[r2SCAN+rVV10] AgZn2InTe4 (I-42m): unit cell volume = 490.7 Å³, number of formula units Z = 2
[r2SCAN+rVV10] SrAl₂S₄ (#97): unit cell volume = 324.9 Å³, number of formula units Z = 2